| formula | space group | functional | result |
|---|---|---|---|
| BiLa2Te | R-3m, #166 | r2SCAN meta-GGA | unit-cell volume (hexagonal axes) 427.4 Å³; number of formula units Z 3; volume per atom 35.62 Å³ |
| HgSb3 | Pm-3m, #221 | PET-OMAD-S (machine-learned potential) | unit cell volume 102.5 Å³; number of atoms in the cell 4; volume per atom 25.62 Å³ |
| Ca2Ni2GaC | Immm | GGA-PBEsol | cell volume V 209.5 Å³; number of formula units Z 2 |
| MgSe4SnTl2 | I-42m, #121 | r2SCAN+rVV10 | cell volume (16 atoms) 440.3 Å³ |